{"formula": "SrAu3", "sg": "Pmmm", "xc": "DFT-r2SCAN", "unit cell volume (Z = 1) [Å³]": 99.96, "volume per atom [Å³]": 24.99}
{"formula": "Pb₂ZrFeO₆", "sg": "Fm3̄m, cubic", "xc": "SevenNet-l3i5 (machine-learned potential)", "cell volume [Å³]": 534.0, "number of formula units Z": 4, "volume per atom [Å³]": 13.35}
{"formula": "MgNi3S4", "sg": "P-43m", "xc": "DFT-HSE06", "unit cell volume [Å³]": 134.9, "number of atoms in the cell": 8, "volume per atom [Å³]": 16.86}
{"formula": "Ti₆C₃S₂", "sg": "C2/m, monoclinic", "xc": "DFT-r2SCAN", "unit-cell volume (22 atoms) [Å³]": 290.3}
{"formula": "SiS₂", "sg": "P6₃mc, hexagonal", "xc": "HSE06+D3", "conventional cell volume (6 atoms) [Å³]": 103.2}
{"formula": "K₂HfCl₂I₄", "sg": "C2/m, monoclinic", "xc": "r2SCAN+D3(BJ)-ATM", "cell volume V (Z = 2) [Å³]": 654.7}
{"formula": "FeCoNi₃", "sg": "I4mm, tetragonal", "xc": "DFT-PBEsol", "cell volume V (10 atoms) [Å³]": 105.4}
{"formula": "Ga5AsSe4", "sg": "Immm", "xc": "DFT-PBEsol", "unit cell volume (Z = 2) [Å³]": 392.3}
{"formula": "PbTe", "sg": "P63/mmc", "xc": "r2SCAN+rVV10", "unit cell volume (12 atoms) [Å³]": 412.2, "volume per atom [Å³]": 34.35}
{"formula": "Li₉Zr₂N₆", "sg": "C2, monoclinic", "xc": "DFT-r2SCAN", "cell volume [Å³]": 376.4, "number of atoms in the cell": 34}
{"formula": "Na₂Rh₃Se₆", "sg": "C2/m, monoclinic", "xc": "DFT-r2SCAN", "volume of the unit cell [Å³]": 481.1, "number of atoms in the cell": 22}
{"formula": "Y₆Fe₂Pd", "sg": "Immm, orthorhombic", "xc": "DFT-r2SCAN", "volume of the conventional unit cell (36 atoms) [Å³]": 899.6}
{"formula": "InGa₂As₂Sb", "sg": "Imm2, orthorhombic", "xc": "PET-OMat-S (machine-learned potential)", "cell volume (Z = 2) [Å³]": 332.1}
{"formula": "Y2CuAg", "sg": "Amm2", "xc": "DFT-r2SCAN", "cell volume V [Å³]": 185.5, "number of formula units Z": 2}
{"formula": "CaPd6As", "sg": "Fm-3m", "xc": "DFT-r2SCAN", "unit cell volume (32 atoms) [Å³]": 510.4}
{"formula": "Ga₂MoO₅", "sg": "P1̄, triclinic", "xc": "DFT-r2SCAN", "volume of the unit cell (64 atoms) [Å³]": 726.4}
{"formula": "Sc₂InGaN₄", "sg": "P4mm, tetragonal", "xc": "BEEF-vdW", "volume of the conventional unit cell [Å³]": 93.10, "number of formula units Z": 1, "volume per atom [Å³]": 11.64}
{"formula": "WC-type MoC", "xc": "DFT-r2SCAN", "unit cell volume (2 atoms) [Å³]": 20.75}
{"formula": "Sc2CuAgO4", "sg": "P-6m2", "xc": "DFT-PBEsol", "unit-cell volume [Å³]": 104.7, "number of atoms in the cell": 8}
{"formula": "Ru₄GeSi₃", "sg": "R3, rhombohedral", "xc": "DFT (LDA)", "unit cell volume (hexagonal axes) [Å³]": 312.8, "number of formula units Z": 3}
{"formula": "Cd₅S₃SeTe", "sg": "Imm2, orthorhombic", "xc": "DFT-r2SCAN", "cell volume V [Å³]": 558.3, "number of formula units Z": 2}
{"formula": "K₃Sb", "sg": "P6₃/mmc, hexagonal", "xc": "PBE+D3(BJ)", "conventional cell volume (8 atoms) [Å³]": 336.4, "volume per atom [Å³]": 42.06}
{"formula": "Si₅C₃Ge₂", "sg": "C2, monoclinic", "xc": "DFT-PBEsol", "unit cell volume [Å³]": 278.0, "number of atoms in the cell": 20}
{"formula": "Zn₄SSeTe₂", "sg": "P3m1, trigonal", "xc": "Stillinger-Weber (force field)", "volume of the unit cell [Å³]": 199.4, "number of formula units Z": 1}
{"formula": "CrCu₂", "sg": "I4/mmm, tetragonal", "xc": "DFT-PBEsol", "remark": "not the ground state; doubtful", "cell volume [Å³]": 67.46, "number of formula units Z": 2}
{"formula": "Ba₃Te", "sg": "C2/m, monoclinic", "xc": "DFT-r2SCAN", "unit cell volume [Å³]": 474.5, "number of atoms in the cell": 8, "volume per atom [Å³]": 59.31}
{"formula": "Br", "sg": "Cmce, orthorhombic", "xc": "r2SCAN+D3(BJ)", "unit-cell volume [Å³]": 249.9, "number of atoms in the cell": 8}
{"formula": "Au₄CuBi₄", "sg": "I4̄2m, tetragonal", "xc": "vdW-DF3-opt1", "volume of the conventional unit cell (Z = 2) [Å³]": 429.1, "volume per atom [Å³]": 23.84}
{"formula": "MgGeSe₃", "sg": "R3̄, rhombohedral", "xc": "DFT-HSE06", "volume of the unit cell (hexagonal axes, 30 atoms) [Å³]": 670.1, "volume per atom [Å³]": 22.34}
{"formula": "CrTeCl", "sg": "I4₁md, tetragonal", "xc": "r2SCAN+rVV10", "volume of the conventional unit cell (Z = 8) [Å³]": 591.8}
{"formula": "ReFeCoNi", "sg": "Pmmm, orthorhombic", "xc": "SevenNet-0 (machine-learned potential)", "remark": "not the ground state", "volume of the unit cell (4 atoms) [Å³]": 46.67}
{"formula": "Ti₂VPtN", "sg": "P4/mmm, tetragonal", "xc": "DFT-r2SCAN", "unit cell volume [Å³]": 65.43, "number of atoms in the cell": 5, "volume per atom [Å³]": 13.09}